Calculated properties

CaLaCo4Si2 (space group P-6m2)
functional: r2SCAN
magnetization M: 0.00 μB per atom

tin(II) iodide (space group No. 227), spin-restricted
functional: r2SCAN+rVV10
formation energy: -0.52 eV atom⁻¹
experiment: SnI2 (C2/m): formation enthalpy = -34.7 kcal/mol (298 K)

Co3O2F4 (space group No. 2)
functional: r2SCAN+U
nearest-neighbour Co–O distance: 1.75 Å
nearest-neighbour Co–F distance: 1.99 Å

AgAuF5 (space group P-1)
functional: r2SCAN
electron DOS effective mass: 6.1 m_e
effective density of states at the conduction band edge at 300 K: 3.8e+20 cm⁻³
energy separation to the next conduction band of the same spin: 1.60 eV
mh: 1.3 m_e
hole density-of-states effective mass: 3.9 m_e
VB effective density of states at 300 K: 1.9e+20 cm⁻³

AgCuIn2Te4 (space group No. 82), at a temperature of 300 K
functional: r2SCAN+rVV10
phonon thermal conductivity along the a axis: 3.1 W m-1 K-1
κ_lat (b axis): 3.1 W m-1 K-1
κL along c: 2.9 W m-1 K-1

BaFeZnP2 (space group No. 129)
functional: r2SCAN
K0: 63 GPa

SrY2Mg3 (space group P4/mmm)
functional: r2SCAN
elastic modulus c11: 47.1 GPa
elastic modulus c12: 28.9 GPa
elastic modulus c13: 26.2 GPa
elastic modulus c33: 49.1 GPa
elastic modulus c44: 31.0 GPa
elastic modulus c66: 37.8 GPa

TmPtAs (space group No. 194)
functional: r2SCAN
ε″ (interband, 3 eV): 13
ε″ (interband, 5 eV): 8.8